Computed values

crystal & symmetry & theory & cell volume V (Z = 1) [Å³] \\
\hline
Lu1 O6 Sb1 Ti1 & P312, no. 149 & r2SCAN & 109.3 \\